DFT results

r2SCAN+rVV10 run on NH4Al(CO3)(OH)2 (space group No. 62) finished: bulk-to-shear modulus ratio = 2.89, vl = 5.92 km s⁻¹, sound velocity vT (shear mode) = 2.88 km s⁻¹, mean sound velocity vm = 3.24 km s⁻¹, characteristic Debye temperature Θ = 485 K, κ_min = 1.6 W/m·K
r2SCAN run on AgIn8Sr2 (space group No. 123) (remark: metallic, and in good metals electrons carry most of the heat) finished: bulk-to-shear modulus ratio = 1.96, vl = 3.19 km s⁻¹, sound velocity vT (shear mode) = 1.76 km s⁻¹, mean sound velocity vm = 1.96 km s⁻¹, characteristic Debye temperature Θ = 195 K, κ_min = 0.42 W/m·K
r2SCAN+U run on MgNiF5 (space group P21/c) finished: bulk-to-shear modulus ratio = 1.64, vl = 5.90 km s⁻¹, sound velocity vT (shear mode) = 3.43 km s⁻¹, mean sound velocity vm = 3.80 km s⁻¹, characteristic Debye temperature Θ = 506 K, κ_min = 1.4 W/m·K
r2SCAN+rVV10 run on MgCdTeSe (space group R3m) finished: bulk-to-shear modulus ratio = 3.03, vl = 3.70 km s⁻¹, sound velocity vT (shear mode) = 1.77 km s⁻¹, mean sound velocity vm = 1.99 km s⁻¹, characteristic Debye temperature Θ = 190 K, κ_min = 0.41 W/m·K
r2SCAN+rVV10 run on ilmenite O3SnTi finished: bulk-to-shear modulus ratio = 1.46, vl = 4.23 km s⁻¹, sound velocity vT (shear mode) = 2.53 km s⁻¹, mean sound velocity vm = 2.80 km s⁻¹, characteristic Debye temperature Θ = 336 K, κ_min = 0.84 W/m·K
r2SCAN run on Ga3Sr4Zn (space group No. 25) (remark: metallic, and in good metals electrons carry most of the heat) finished: bulk-to-shear modulus ratio = 1.92, vl = 3.50 km s⁻¹, sound velocity vT (shear mode) = 1.94 km s⁻¹, mean sound velocity vm = 2.16 km s⁻¹, characteristic Debye temperature Θ = 204 K, κ_min = 0.41 W/m·K
r2SCAN run on AgBa2Ge3Pd4 (space group No. 115) (remark: metallic, and in good metals electrons carry most of the heat) finished: bulk-to-shear modulus ratio = 4.08, vl = 3.74 km s⁻¹, sound velocity vT (shear mode) = 1.61 km s⁻¹, mean sound velocity vm = 1.82 km s⁻¹, characteristic Debye temperature Θ = 195 K, κ_min = 0.50 W/m·K
r2SCAN run on Ca3YPd4 (space group P4/mmm) (remark: metallic, and in good metals electrons carry most of the heat) finished: bulk-to-shear modulus ratio = 2.31, vl = 4.10 km s⁻¹, sound velocity vT (shear mode) = 2.15 km s⁻¹, mean sound velocity vm = 2.40 km s⁻¹, characteristic Debye temperature Θ = 256 K, κ_min = 0.60 W/m·K
r2SCAN+U run on NiO4Te (space group No. 74) finished: bulk-to-shear modulus ratio = 1.67, vl = 5.34 km s⁻¹, sound velocity vT (shear mode) = 3.08 km s⁻¹, mean sound velocity vm = 3.42 km s⁻¹, characteristic Debye temperature Θ = 432 K, κ_min = 1.2 W/m·K
r2SCAN run on CaIr4Sn6 (space group No. 121) (remark: metallic, and in good metals electrons carry most of the heat) finished: bulk-to-shear modulus ratio = 2.07, vl = 4.51 km s⁻¹, sound velocity vT (shear mode) = 2.44 km s⁻¹, mean sound velocity vm = 2.73 km s⁻¹, characteristic Debye temperature Θ = 292 K, κ_min = 0.68 W/m·K
r2SCAN+rVV10 run on Ga2S2Te2Zn (space group No. 1) finished: bulk-to-shear modulus ratio = 1.69, vl = 4.02 km s⁻¹, sound velocity vT (shear mode) = 2.31 km s⁻¹, mean sound velocity vm = 2.57 km s⁻¹, characteristic Debye temperature Θ = 260 K, κ_min = 0.56 W/m·K
r2SCAN+rVV10 run on CuIn2S2Se2 (space group No. 5) (remark: metallic, and in good metals electrons carry most of the heat) finished: bulk-to-shear modulus ratio = 3.70, vl = 3.23 km s⁻¹, sound velocity vT (shear mode) = 1.44 km s⁻¹, mean sound velocity vm = 1.62 km s⁻¹, characteristic Debye temperature Θ = 167 K, κ_min = 0.41 W/m·K
r2SCAN+rVV10 run on InSe (space group No. 59) (remark: metallic, and in good metals electrons carry most of the heat) finished: bulk-to-shear modulus ratio = 2.23, vl = 3.40 km s⁻¹, sound velocity vT (shear mode) = 1.80 km s⁻¹, mean sound velocity vm = 2.01 km s⁻¹, characteristic Debye temperature Θ = 199 K, κ_min = 0.43 W/m·K [measured: InSe (hexagonal): Debye temperature 190 K]
r2SCAN run on AlZr4 (space group No. 87) (remark: metallic, and in good metals electrons carry most of the heat) finished: bulk-to-shear modulus ratio = 2.32, vl = 5.02 km s⁻¹, sound velocity vT (shear mode) = 2.62 km s⁻¹, mean sound velocity vm = 2.93 km s⁻¹, characteristic Debye temperature Θ = 313 K, κ_min = 0.73 W/m·K
r2SCAN run on Na5AmO6 (space group C2/m) finished: bulk-to-shear modulus ratio = 1.50, vl = 4.79 km s⁻¹, sound velocity vT (shear mode) = 2.85 km s⁻¹, mean sound velocity vm = 3.15 km s⁻¹, characteristic Debye temperature Θ = 403 K, κ_min = 1.1 W/m·K
r2SCAN run on N3SY4 (space group No. 166) (remark: metallic, and in good metals electrons carry most of the heat) finished: bulk-to-shear modulus ratio = 1.40, vl = 7.09 km s⁻¹, sound velocity vT (shear mode) = 4.29 km s⁻¹, mean sound velocity vm = 4.74 km s⁻¹, characteristic Debye temperature Θ = 558 K, κ_min = 1.4 W/m·K
r2SCAN+rVV10 run on C12H10Cl2HgN4O2 (space group No. 13) finished: bulk-to-shear modulus ratio = 2.02, vl = 3.43 km s⁻¹, sound velocity vT (shear mode) = 1.87 km s⁻¹, mean sound velocity vm = 2.08 km s⁻¹, characteristic Debye temperature Θ = 278 K, κ_min = 0.80 W/m·K
r2SCAN run on MoO6Sr3 (space group No. 12) finished: bulk-to-shear modulus ratio = 3.30, vl = 5.57 km s⁻¹, sound velocity vT (shear mode) = 2.59 km s⁻¹, mean sound velocity vm = 2.92 km s⁻¹, characteristic Debye temperature Θ = 354 K, κ_min = 0.99 W/m·K
r2SCAN run on Mn2Rh3Zn (space group No. 65) (remark: metallic, and in good metals electrons carry most of the heat) finished: bulk-to-shear modulus ratio = 2.34, vl = 5.40 km s⁻¹, sound velocity vT (shear mode) = 2.82 km s⁻¹, mean sound velocity vm = 3.15 km s⁻¹, characteristic Debye temperature Θ = 392 K, κ_min = 1.1 W/m·K
r2SCAN+U run on CoO4Sr2 (space group No. 64) finished: bulk-to-shear modulus ratio = 1.69, vl = 6.23 km s⁻¹, sound velocity vT (shear mode) = 3.58 km s⁻¹, mean sound velocity vm = 3.98 km s⁻¹, characteristic Debye temperature Θ = 502 K, κ_min = 1.3 W/m·K
r2SCAN run on Ca4Rh7As6 (space group Im-3m) (remark: metallic, and in good metals electrons carry most of the heat) finished: bulk-to-shear modulus ratio = 1.77, vl = 5.31 km s⁻¹, sound velocity vT (shear mode) = 3.01 km s⁻¹, mean sound velocity vm = 3.35 km s⁻¹, characteristic Debye temperature Θ = 387 K, κ_min = 0.95 W/m·K
r2SCAN run on B10MnY2 (space group No. 55) (remark: metallic, and in good metals electrons carry most of the heat) finished: bulk-to-shear modulus ratio = 1.67, vl = 8.74 km s⁻¹, sound velocity vT (shear mode) = 5.04 km s⁻¹, mean sound velocity vm = 5.60 km s⁻¹, characteristic Debye temperature Θ = 773 K, κ_min = 2.3 W/m·K
r2SCAN run on Al2Ca5N8Si2 (space group No. 60) finished: bulk-to-shear modulus ratio = 1.67, vl = 8.78 km s⁻¹, sound velocity vT (shear mode) = 5.06 km s⁻¹, mean sound velocity vm = 5.62 km s⁻¹, characteristic Debye temperature Θ = 714 K, κ_min = 1.9 W/m·K
r2SCAN+rVV10 run on Bi3In3S8 (space group No. 166) (remark: metallic, and in good metals electrons carry most of the heat) finished: bulk-to-shear modulus ratio = 6.01, vl = 3.67 km s⁻¹, sound velocity vT (shear mode) = 1.35 km s⁻¹, mean sound velocity vm = 1.54 km s⁻¹, characteristic Debye temperature Θ = 154 K, κ_min = 0.40 W/m·K
r2SCAN run on Ga12PtSc4 (space group No. 229) (remark: metallic, and in good metals electrons carry most of the heat) finished: bulk-to-shear modulus ratio = 1.75, vl = 4.97 km s⁻¹, sound velocity vT (shear mode) = 2.83 km s⁻¹, mean sound velocity vm = 3.15 km s⁻¹, characteristic Debye temperature Θ = 364 K, κ_min = 0.89 W/m·K
r2SCAN run on GaY2Zn2 (space group No. 12) (remark: metallic, and in good metals electrons carry most of the heat) finished: bulk-to-shear modulus ratio = 1.79, vl = 4.63 km s⁻¹, sound velocity vT (shear mode) = 2.62 km s⁻¹, mean sound velocity vm = 2.92 km s⁻¹, characteristic Debye temperature Θ = 313 K, κ_min = 0.71 W/m·K
r2SCAN run on Sn2TaTi3 (space group No. 65) (remark: metallic, and in good metals electrons carry most of the heat) finished: bulk-to-shear modulus ratio = 2.30, vl = 4.91 km s⁻¹, sound velocity vT (shear mode) = 2.58 km s⁻¹, mean sound velocity vm = 2.88 km s⁻¹, characteristic Debye temperature Θ = 326 K, κ_min = 0.81 W/m·K
r2SCAN run on Al2Ga2LaSc (space group No. 164) (remark: metallic, and in good metals electrons carry most of the heat) finished: bulk-to-shear modulus ratio = 1.39, vl = 5.49 km s⁻¹, sound velocity vT (shear mode) = 3.33 km s⁻¹, mean sound velocity vm = 3.68 km s⁻¹, characteristic Debye temperature Θ = 399 K, κ_min = 0.90 W/m·K
r2SCAN run on CaCu4Ge (space group No. 216) finished: bulk-to-shear modulus ratio = 2.53, vl = 4.73 km s⁻¹, sound velocity vT (shear mode) = 2.41 km s⁻¹, mean sound velocity vm = 2.70 km s⁻¹, characteristic Debye temperature Θ = 328 K, κ_min = 0.89 W/m·K
r2SCAN+U run on F5OV2 (space group No. 1) finished: bulk-to-shear modulus ratio = 0.72, vl = 4.96 km s⁻¹, sound velocity vT (shear mode) = 3.46 km s⁻¹, mean sound velocity vm = 3.76 km s⁻¹, characteristic Debye temperature Θ = 483 K, κ_min = 1.2 W/m·K
r2SCAN run on AsFe2NSr (space group No. 63) (remark: metallic, and in good metals electrons carry most of the heat) finished: bulk-to-shear modulus ratio = 1.42, vl = 5.53 km s⁻¹, sound velocity vT (shear mode) = 3.33 km s⁻¹, mean sound velocity vm = 3.68 km s⁻¹, characteristic Debye temperature Θ = 439 K, κ_min = 1.1 W/m·K
r2SCAN run on AlScZn (space group No. 187) (remark: metallic, and in good metals electrons carry most of the heat) finished: bulk-to-shear modulus ratio = 1.25, vl = 6.51 km s⁻¹, sound velocity vT (shear mode) = 4.05 km s⁻¹, mean sound velocity vm = 4.46 km s⁻¹, characteristic Debye temperature Θ = 510 K, κ_min = 1.2 W/m·K